Computed values

formula, space group, system, theory, remark, result, experimental value
rhombohedral BiAlO3, -, under biaxial strain of +2% in the (10-10) plane, HSE, -, calculated VBM–CBM gap 4.2 eV, -
K2HgGeSe4, I-42m, -, HSE, -, bulk elastic modulus 21 GPa, -
alpha-Sm, R-3m, -, r2SCANh, perhaps far from converged in the k-mesh, T_D 184 K, Debye temperature = 169 K (calorimetric)
W3Mo3Al2, Pmm2, -, rev-vdW-DF2, -, electronic density of states near the Fermi level (within about 0.4 eV) 0.421 states/eV per atom, -